First-principles data

Within HSE06 hybrid DFT, Cu3Mg(OH)6Cl2 (R-3m) is found to have a computed band gap of 4.0 eV.

MnVB₂ (Amm2, no. 38) was studied in r2SCAN meta-GGA, where its log moment slope with log volume equals 2.47 and its hydrostatic bulk modulus equals 229 GPa.

InAu₅Ba₁₂ (Immm, no. 71) was studied in r2SCAN meta-GGA, where its states at the Fermi level equals 0.72 per eV per atom.

Zn₂Ag₃Mg₃(0 1 0) surface (Immm, no. 71) (11.2 Å slab) was studied in HSEsol (remark: doubtful: it includes the strain energy of another functional's geometry), where its surface energy equals 0.9 J/m².

CrMnP (P-62m) was studied in r²SCAN + SOC, where its spin magnetisation equals 0.43 T.

a-HfO₂-TiO₂-ZrO₂ (35 mol% TiO₂ and 14 mol% ZrO₂, balance HfO₂) was studied in r²SCAN with HSE06's shift (remark: a learned potential made the glass), where its computed Tauc gap equals 4.26 eV and its refractive index at 633 nm equals 2.232.

Within r2SCAN meta-GGA, CuHfGeAs (P4/nmm, no. 129) is found to have a quadrupole coupling size (Cu) of 7.57 MHz, a highest NQR line (Cu) of 3.78 MHz, a field gradient Vzz (Ge) of -14.5 ×10²¹ V/m², a field gradient's asymmetry (Ge) of 0.00, a quadrupole coupling size (Ge) of 68.5 MHz and a highest NQR line (Ge) of 11.4 MHz.

Pd2Pt3Ag4 (Fmm2) was studied in HSE06 hybrid DFT, where its volume equals 16 Å³ per atom.

Within r2SCAN meta-GGA, Al₇InAs₅Sb₃ (R3m, no. 160) is found to have a volume of 26 Å³ per atom.

Y₄BS₃ (Pm-3m, no. 221) was studied in r2SCAN meta-GGA, where its magnetic moment equals 0.0 μB per atom.

Within r²SCAN+rVV10 with HSE06 band edges, the cubic YNiSb(110)/cubic GaSb(110) heterojunction is found to have a valence offset (film less substrate) of 0.33 eV and a conduction offset (film less substrate) of 0.12 eV.

NH₄Be(NH₃)F₃·NH₃ (P2₁2₁2₁, no. 19) was studied in r²SCAN+rVV10, where its mean Bader basin volume (Be) equals 1.3 Å³, its mean Bader basin volume (N) equals 17.8 Å³, its mean Bader basin volume (H) equals 3.1 Å³ and its mean Bader basin volume (F) equals 16.4 Å³.

Ga₂S₃ (Fddd, no. 70) was studied in GGA-PBEsol, where its lowest optical phonon at the zone centre (negative if imaginary) equals -41.81 cm⁻¹.

AuRh₂Mg₆ (P-3m1, no. 164) was studied in r2SCAN meta-GGA, where its absorption of a small sphere in water (400 to 700 nm) equals 19 μm²/μm³ and its absorption of a small sphere in water (700 to 1350 nm) equals 6.2 μm²/μm³.

A Li(Zn) center in BaZn₂P₂O₈ (P2₁/c, no. 14) (atomic position 4e: 0.43, 0.07, 0.71) was studied in r²SCAN with HSE06 band edges (remark: further charges may be stable), where its unpaired electrons (charge 0) equals 1 and its unpaired electrons (charge -1) equals 0.00.

Within r²SCAN+U+rVV10, CuAg₅Cl₈ (I-4, no. 82) is found to have a states at the Fermi level of 0.51 per eV per atom.